{"formula": "MgZr2Zn", "sg": "P4/mmm", "xc": "MS2", "volume of the conventional unit cell (4 atoms) [Å³]": 78.71}
{"formula": "bismuth tungstate", "sg": "C2/m", "xc": "r2SCAN meta-GGA", "conventional cell volume [Å³]": 500.3, "number of formula units Z": 4}
{"formula": "half-Heusler HfPdSn", "sg": "F-43m", "xc": "r2SCAN0", "unit cell volume (Z = 4) [Å³]": 249.6, "volume per atom [Å³]": 20.80}
{"formula": "Mg3OsO6", "sg": "Ia-3", "xc": "r2SCAN meta-GGA", "conventional cell volume (Z = 8) [Å³]": 852.0, "volume per atom [Å³]": 10.65}